Computed values

rhombohedral Br2IK [#166]
functional: TASK
electron effective mass: 1.15 m0

tetragonal AsB3FeK [#139]
functional: r²SCAN
largest atomic magnetic moment: 3.04 Bohr magnetons
μ_0M_s: 0.00 T
abs(P(EF)): 0.00 %
magnetic energy difference ΔE = E_other − EFM (lowest-energy other order): -241 meV per magnetic atom

tetragonal ordered BeSn0.5Si0.5As2 [#82]
functional: r²SCAN
Be RMS displacement per axis at 298 K: 0.095 angstrom
Sn RMS displacement per axis at 298 K: 0.084 angstrom
Si RMS displacement per axis at 298 K: 0.081 angstrom
As RMS displacement per axis at 298 K: 0.080 angstrom

tetragonal InS4Sc8 [#87]
functional: r²SCAN
calculated density: 3.72 g/cm³
formation energy with respect to competing phases: 81 meV per atom
cohesive energy Ec: 4.92 eV atom⁻¹
electronic DOS g(EF): 0.38 per eV per atom

cubic Cs3IO [#221]
functional: HSE
calculated density: 4.399 g/cm³
mean NN distance: 3.189 angstrom
cell length a: 5.891 angstrom
mean Cs–neighbor distance (2 nearest neighbors): 2.945 angstrom

tetragonal Ag2AuGeTe4 [#121]
functional: r2SCAN+rVV10
Vzz at the Te nucleus: 40.9 ×10²¹ V/m²
asymmetry parameter η of the Te EFG tensor: 0.31

Sr2Au5Ge3 [Ibam]
functional: r²SCAN
Vzz at the Sr nucleus: 0.61 ×10²¹ V/m²
asymmetry parameter η of the Sr EFG tensor: 0.33
abs(CQ) for Sr: 4.52 MHz
highest ν_NQR(Sr): 0.746 MHz

tetragonal Br6InNaRb2 [#87]
functional: HSE
calculated band gap: 3.5 eV

rhombohedral Cl6IrTl [#166]
functional: r2SCAN+rVV10
in-plane (ab) electron effective mass: 13 m0
electron effective mass along c: 0.91 m0

orthorhombic Al2BaSn2Sr2 [#71]
functional: r²SCAN
daylight transmittance of a 10 nm film: 27 %
spectral width of the indefinite-permittivity range: 0.27 eV
interband ε2 averaged over 800–2500 nm: 7.9

La2Al3Si4 [Cmce]
functional: r²SCAN
La 5d PDOS at EF (states/eV/La atom): 0.44
La 4f PDOS at EF (states/eV/La atom): 0.11
Al 3p PDOS at EF (states/eV/Al atom): 0.13
Si 3p PDOS at EF (states/eV/Si atom): 0.17

orthorhombic Ga3IrSr4 [#25]
functional: r²SCAN
single-crystal elastic constant C44: 23.1 GPa
single-crystal elastic constant C55: 17.7 GPa
single-crystal elastic constant C66: 24.9 GPa

orthorhombic MoReTe4 [#59]
functional: DFT-LDA
DOS near EF (about ±0.4 eV): 0.396 states/eV per atom

SrWF5 [C2/c]
functional: r2SCAN+U
largest magnetic moment from the spin density integrated over an atomic sphere: 1.46 Bohr magnetons
mean spin splitting ⟨ΔEs⟩ of the filled bands (topmost 1 eV): 0.009 eV
avg. spin splitting (CBM to CBM + 1 eV): 0.006 eV
stabilization energy of the best altermagnetic state over the best competing magnetic state: 0.0 meV per magnetic atom

rhombohedral Cs2F12Ni3Pd [#166]
functional: r2SCAN+U
formation enthalpy: -2.3 eV atom⁻¹

monoclinic C16H28N2S2Zn [#5]
functional: HSE06+D3
d_avg (S site to first-shell neighbours): 1.706 angstrom

Hf3Si2(100) (P4/mbm) on an Ag2O3(010) (Fdd2) substrate
functional: r2SCAN+rVV10
remark: this method failed a lab check: work of separation
work of separation (WoS): 9.25 J/m^2

monoclinic Ge3Se2Te [#11]
functional: HSE06+SOC
zero-doping Seebeck coefficient at 300 K in the third most conductive principal direction: -788 μV K⁻¹
zero-doping Seebeck coefficient at 600 K in the third most conductive principal direction: -487 μV K⁻¹
zero-doping Seebeck coefficient at 900 K in the third most conductive principal direction: -416 μV K⁻¹

monoclinic MoO9Sr3Ti2 [#12]
functional: r2SCAN+U
formation energy relative to the convex hull: 7 meV per atom
calculated density: 5.39 g/cm³

monoclinic Fe2Ni3Pt5 [#12], -2% axial strain in the [010] direction
functional: PBEsol+DMFT
long-time d-shell moment in the paramagnet (maximum over sites): 2.635 Bohr magnetons
highest instantaneous on-site magnetic moment of the d electrons: 2.844 Bohr magnetons

orthorhombic AlCuNi [#63]
functional: HSE
lowest Γ-point phonon frequency excluding acoustic modes (imaginary reported as negative): 77.76 1/cm

hexagonal C2V [#191], in the VB2 lattice
functional: r²SCAN
lowest Γ-point phonon frequency excluding acoustic modes (imaginary reported as negative): -519.9 1/cm

ScHfRuZn [P4mm]
functional: r²SCAN
mean net atomic charge of Sc from Bader analysis: 1.51 e
mean net atomic charge of Hf from Bader analysis: 1.45 e
mean net atomic charge of Ru from Bader analysis: -1.82 e
mean net atomic charge of Zn from Bader analysis: -1.14 e

tetragonal Cu2PdSc2 [#139]
functional: r²SCAN
formation enthalpy: -0.5 eV atom⁻¹

tetragonal ordered Mg0.5Hg0.25Cd0.25S [#121], p-type conduction
functional: HSE06+SOC
highest power factor normalised by the relaxation time at 300 K with a Seebeck coefficient of magnitude no less than 100 microvolts per K: 14 ×10¹⁰ W/(m K² s)

Sc5HfAs6 [C2/m]
functional: r²SCAN
remark: metallic, and in good metals electrons carry most of the heat
K/G: 1.47
longitudinal wave velocity: 5.69 km/s
transverse sound velocity: 3.40 km/s
vm: 3.76 km/s
Debye temperature (ΘD): 411 K
minimum lattice thermal conductivity: 0.93 W/mK

triclinic KNa2O9P3 [#2], T/K = 300
functional: r²SCAN
100 × F_cubic/F_harmonic at classical thermal displacements: 14
percent 4-phonon contribution to τ⁻¹ of heat-carrying phonons: 16
wave-like tunneling share of κL in percent: 27

monoclinic GeO8P2Pb [#15]
functional: r²SCAN
electron effective mass: 0.58 m0

monoclinic Mg4PbS3Se2 [#12]
functional: r²SCAN
mean clamped-ion dielectric constant: 6.558
static refractive index n(0) averaged over directions: 2.561

hexagonal BaHfSe3 [#194]
functional: r2SCAN+rVV10
Ba 5d PDOS at EF (states/eV/Ba atom): 0.001
Hf 5d PDOS at EF (states/eV/Hf atom): 0.011
Se 4p PDOS at EF (states/eV/Se atom): 0.023

orthorhombic Al4BaO7 [#62]
functional: r²SCAN
percent expansion of the a axis for 1% volume expansion: 0.20
percent change in lattice parameter b per 1% change in volume: 0.43
percentage change in lattice constant c for a volume change of 1%: 0.37

hexagonal La2RhSr [#194]
functional: r²SCAN
μ_0M_s: 0.040 T